r²SCAN+rVV10 and r²SCAN predicts that Bi2GeSe4 in R-3m has an average energy of the polar longitudinal-optic modes of 16 meV.

r²SCAN gives Ta2Pt3Zn in P4/mmm an imaginary part of the interband dielectric function at 0.5 eV of 31, an imaginary part of the interband dielectric function at 0.75 eV of 30, an imaginary part of the interband dielectric function at 1 eV of 37, an imaginary part of the interband dielectric function at 1.25 eV of 37, an imaginary part of the interband dielectric function at 1.5 eV of 36 and an imaginary part of the interband dielectric function at 2 eV of 27.

r²SCAN predicts that Cr3Fe3Ga2B in P-62m has a net spin moment of 0.00 Bohr magnetons per atom.

HSE gives VNi4Si5 in P3m1 (on the lattice of VPt4Si5) a density of electronic states g(E) within roughly 0.2 eV on either side of the Fermi level of 0.342 states/eV per atom.

r²SCAN gives Mo2Ru5SiB2 in P4/mbm an ωp of 3.32 eV, an RMS Fermi velocity of 3.16 ×10⁵ m/s, a λ × ρ0 of 15.5 ×10⁻¹⁶ Ω m², a ħω_p,min of 2.40 eV, an ωp,max of 4.65 eV and a ρ0λ along the best axis of 8.35 ×10⁻¹⁶ Ω m².

r²SCAN predicts that RbPu(CO3)2 in C2/c has a net spin moment of 0.00 Bohr magnetons per atom.

GGA-PBEsol gives KHCl2 in R-3m (on the lattice of KHBr2) a bulk modulus K of 4 GPa.

r²SCAN+rVV10 predicts that KNH2SeO3 in P21/c has an electric field gradient (EFG) Vzz at potassium nuclei of 2.02 ×10²¹ V/m², a ηQ(K) of 0.74, a magnitude of the K quadrupole coupling constant of 2.95 MHz, a frequency of the uppermost K NQR line of 1.60 MHz, an electric field gradient (EFG) Vzz at nitrogen nuclei of -8.22 ×10²¹ V/m² and a ηQ(N) of 0.73.

r²SCAN with spin–orbit coupling predicts that mobile holes (h⁺) in KNaSe in Pnma has a Seebeck coefficient S at T = 900 K and doping concentration 1e+18 cm⁻³ of 765 μV/K, a Seebeck coefficient S at T = 900 K and doping concentration 1e+19 cm⁻³ of 567 μV/K, a Seebeck coefficient S at T = 900 K and doping concentration 1e+20 cm⁻³ of 370 μV/K and a Seebeck coefficient S at T = 900 K and doping concentration 1e+21 cm⁻³ of 181 μV/K.

r²SCAN gives Cs2CdGe3S8 in P212121 an E_f of -0.83 eV/atom.

HSE gives ZrMoSi2C4 in P3m1 a density of electronic states g(E) within roughly 0.2 eV on either side of the Fermi level of 0.145 states/eV per atom.

r²SCAN gives FeIr3Ga2 in P4/mmm a density of states at the Fermi level with spin-orbit coupling of 0.26 per eV per atom.

HSE predicts that ZnCdGe2P2As2 in C2 has a calculated Eg of 1.33 eV.

r²SCAN predicts that ScTiCu4Ga2 in P4/mmm has a mean ε2 over 800–2500 nm (interband only, no Drude term) of 20.

r²SCAN+U predicts that UVO5 in Pbcm has an electric field gradient (EFG) Vzz at vanadium nuclei of -0.64 ×10²¹ V/m², a ηQ(V) of 0.60, a magnitude of the V quadrupole coupling constant of 0.811 MHz and a frequency of the uppermost V NQR line of 0.167 MHz.

r²SCAN+U predicts that CaNiSnO(PO4)2 in Pnma has an average electron effective mass of 0.59 mₑ.